DFT results

With PW91, we obtain for NaI in Fm-3m a unit cell volume of 277.9 Å³, a number of atoms in the cell of 8 and a volume per atom of 34.74 Å³.